Computed values

## Ta2NiIr (I4/mmm)
DFT (r2SCAN) results
shortest Ta–Ir distance: 2.76 angstrom
shortest Ta–Ni distance: 2.76 angstrom

## C18H14BrN3O2S (P-1)
r2SCAN+rVV10 results
shortest H–N distance: 1.05 angstrom
shortest C–H distance: 1.08 angstrom
shortest C–O distance: 1.22 angstrom
shortest C–N distance: 1.32 angstrom
nearest-neighbour C–C distance: 1.35 angstrom
shortest C–S distance: 1.73 angstrom

## Li12PuN6 (R-3)
DFT (r2SCAN) results
shortest Li–N distance: 2.00 angstrom
shortest Pu–N distance: 2.22 angstrom

## Tl4OSe (P21/m)
r2SCAN+rVV10 results
shortest Tl–O distance: 2.28 angstrom
shortest Tl–Se distance: 2.94 angstrom

## Fe10O11 (P-1)
r2SCAN+U results
shortest Fe–O distance: 1.98 angstrom

## U2SnN2 (I4/mmm)
DFT (r2SCAN) results
shortest U–N distance: 2.25 angstrom
shortest U–Sn distance: 3.44 angstrom

## AgI2Br4 (P1)
r2SCAN+rVV10 results
shortest Ag–Br distance: 2.52 angstrom
shortest I–Br distance: 2.57 angstrom

## Ba3MgGa (Cmcm)
r2SCAN+rVV10 results
shortest Ba–Ga distance: 3.53 angstrom
shortest Ba–Mg distance: 3.57 angstrom